DFT results

* Pd8Ba8O23 (P-1): r²SCAN cell volume (78 atoms) 1199 Å³, volume per atom 15.37 Å³
* Bi3Pd6SbSe4 (Cm): PET-OMAD-S (machine-learned potential) cell volume 587.7 Å³, number of formula units Z 2
* In3S (R-3m): PET-OMat-S (machine-learned potential) cell volume V (hexagonal axes) 314.9 Å³, number of atoms in the cell 12
* TlNaGeF6 (P312): r²SCAN cell volume V 154.5 Å³, number of atoms in the cell 9, volume per atom 17.17 Å³
* IrLi2TeSe5 (P-1): r²SCAN conventional cell volume 392.0 Å³, number of atoms in the cell 18
* V3Fe2ZnO11 (P-1): r²SCAN+U volume of the unit cell 417.5 Å³, number of formula units Z 2
* PaCaO2N (I4/mcm): r²SCAN volume of the unit cell 304.4 Å³, number of atoms in the cell 20
* SnF4 (I4/mmm): vdW-DF-cx unit cell volume 137.8 Å³, number of atoms in the cell 10, volume per atom 13.78 Å³